Computed values

Within DFT (r2SCAN), D03 W₃Ta (at 300 K) is found to have a cubic anharmonic force as a percentage of the harmonic force at classical thermal displacements of 7, a four-phonon scattering as a percentage of all scattering of heat-carrying phonons of 10 and a Wigner coherence term as a percentage of total κL of 0.00.
Within DFT (PBEsol), a GaAuZr(110) slab [#216] (17.6 Å film) is found to have an E_vac − EF of 4.0 eV.
Within r²SCAN with HSE06 band edges, a Ti interstitial (Tiᵢ) in baddeleyite TiO₂ (in the growth that favours it most) (remark: further charges may be stable) is found to have a formation energy in the +4 charge state with the Fermi level at the valence band maximum of -7.05 eV and a formation energy in the +3 charge state with the Fermi level at the valence band maximum of -4.96 eV.
Within r²SCAN+U, V₂AlO₄ [#141] is found to have a maximum altermagnetic spin splitting of 0.32 eV and an average altermagnetic (AM) splitting of opposite-spin bands of 0.068 eV.
Mg3Zn5CdSe9 [P31m] was studied in PET-MAD-S 1.6 (machine-learned potential), where its atomic volume equals 25 Å³/atom.
Ga₆InMg [#25] was studied in DFT (r2SCAN), where its wavelength at the reflectance minimum equals 490 nm and its R at the reflectance dip equals 79 %.
Au₃Cs₄As [#25] was studied in hybrid DFT (HSE06), where its calculated electronic band gap equals 0.2 eV.
Ga2AlNP2 [P3m1] (+3% biaxial strain in the (0001) plane, other dimensions held) was studied in DFT (PBEsol), where its calculated electronic band gap equals 0.0 eV.
Within r²SCAN with HSE06 band edges, a missing C atom (v(C)) in RbC₄N₅ [#14] (site 4e at 0.45 0.74 0.65) is found to have a no-phonon line energy for electron trapping by the defect in charge state +1 of 4.04 eV, a reorganisation energy λ for electron capture by a centre of charge +1 of 0.84 eV, an average phonon energy for electron capture in charge state +1 of 93 meV, a classical energy barrier to non-radiative electron capture by the defect in charge state +1 of 3.05 eV, a PL band maximum ħω_max for radiative capture of a CBM electron in charge state +1 of 3.20 eV and a photoluminescence linewidth at 300 K for recombination of a conduction-band electron with the defect in charge state +1 of 0.68 eV.
Within DFT (PBEsol), SnKSb [#156] is found to have a formation enthalpy of -0.3 eV atom⁻¹.
Within rVV10, HgZn₂N₆F₆ [#12] is found to have an atomic volume of 15 Å³/atom.
Sr₃P₂S₈ [#167] was studied in r²SCAN+rVV10, where its average on-site force constant of Sr equals 74 N/m, its average on-site force constant of P equals 380 N/m and its average on-site force constant of S equals 144 N/m.
HgKIBr₂ [#11] was studied in r²SCAN+rVV10, where its n(Br 4p) per atom summed over filled states equals 5.6 and its bromine 4p band centre (filled states only, valence band top at zero) equals -1.39 eV.
Ca₃Sb₄ [#43] was studied in r²SCAN+rVV10, where its formation enthalpy equals -0.9 eV atom⁻¹.
Within DFT (r2SCAN), Sc2CoNi [Fm-3m] is found to have an imaginary part of the interband dielectric function at 3 eV of 11 and an imaginary part of the interband dielectric function at 5 eV of 8.6.
Ba3MgSb2O9 [P-3m1] (at 300 K) was studied in DFT (r2SCAN), where its κL along a in a single 100 nm grain equals 3.9 W m-1 K-1, its lattice contribution to the thermal conductivity along b within one grain of size 100 nm equals 3.9 W m-1 K-1 and its lattice contribution to the thermal conductivity along c within one grain of size 100 nm equals 3.4 W m-1 K-1.
MnIn17Al18P36 [Pm] was studied in DFT (PBEsol), where its formation enthalpy equals -0.4 eV atom⁻¹.
Within r²SCAN+rVV10, ZnRu2(NH3)6Br7 [P21/m] is found to have a formation enthalpy of -0.5 eV atom⁻¹.
Within DFT (r2SCAN), Ag5As [Cm] is found to have an unscreened Drude plasma frequency ħω_p of 5.79 eV, a smallest eigenvalue of the unscreened plasma frequency tensor of 4.79 eV, a plasmonic FOM (−Re ε/Im ε) at 633 nm of 0.64, a solar absorptance of an opaque sample of 29 %, a fraction of daylight transmitted by a 10-nm-thick film of 24 % and an energy width ΔE of the hyperbolic window of 0.00 eV.
Within r²SCAN+U, Na2Ni3O5 [P-1] is found to have an E above hull of 11 meV atom⁻¹ and a mass density of 5.24 g/cc.
Within r²SCAN+U, ScNiCaO₄ [#2] is found to have an atomic volume of 11 Å³/atom.
amorphous SnO₂-In₂O₃-Al₂O₃-ZnO (molar ratio 58.6:17.2:10.2:14) was studied in r²SCAN+rVV10 (remark: a learned potential made the glass), where its high-frequency dielectric constant ε∞ equals 4.14 and its static relative permittivity equals 15.2.
KCaSmBr6 [P-31c] was studied in r²SCAN+rVV10, where its valence-band hole effective mass within the ab plane equals 14 m_0 and its mh* (∥ c) equals 1.2 m_0.
Within DFT (r2SCAN), Mo₆YbS₈ [#148] is found to have a mass density of 6.06 g/cc, an energy relative to the most stable decomposition products of -27 meV atom⁻¹, an E_coh per atom of 5.00 eV atom⁻¹ and an electronic density of states at the Fermi level N(EF) of 0.79 per eV per atom.